Calculated properties

r2SCAN meta-GGA gives monoclinic Pt₂GeSi (011) (P2₁/m) a work function of 4.8 eV.

r²SCAN+rVV10 predicts that rhombohedral Zr₃TaSe₈ (R3̄m) has a colour CIELAB (L*) of 71, a colour CIELAB (a*) of -4, a colour CIELAB (b*) of 19 and a colour CIELAB (C*) of 20.

HSE06 hybrid DFT predicts that monoclinic Na₂LiAlF₆ (001) (P2₁/c) (outermost layer 2 F, subsurface LiAl, from the bulk band edges) has a surface ionization energy of 10.2 eV.

r2SCAN meta-GGA predicts that In on Ga's site next to a vacancy of N in wurtzite GaN (P63mc) (remark: at or just beyond a band edge in HSE06) has a transition level above valence band (0/-1) of 2.68 eV.